First-principles data

Calculations on MgCd3Te4 (P-43m) with r²SCAN+rVV10 yield a calculated density of 5.28 g/cm³, a decomposition energy (negative if stable) of 2 meV atom⁻¹ and a cohesive energy E_c of 2.62 eV/atom.
With r2SCAN, we obtain for LaNiN (P4_2/mmc) a calculated density of 7.12 g/cm³, a decomposition energy (negative if stable) of 89 meV atom⁻¹, a cohesive energy E_c of 5.41 eV/atom and a N(E_F) of 0.33 per eV per atom.
With r²SCAN+rVV10, we obtain for PdS2 (C2/m) (no spin) a calculated density of 5.12 g/cm³, a cohesive energy E_c of 3.83 eV/atom and a N(E_F) of 0.01 per eV per atom. In experiments on PdS2 (phase not stated), the density is 4.92 g/cm³ (phase prepared at 63 kbar, 1450 C, pycnometry).
With r2SCAN, we obtain for MoNi15Si24 (P3m1) a calculated density of 5.23 g/cm³, a decomposition energy (negative if stable) of 84 meV atom⁻¹, a cohesive energy E_c of 5.01 eV/atom and a N(E_F) of 0.31 per eV per atom.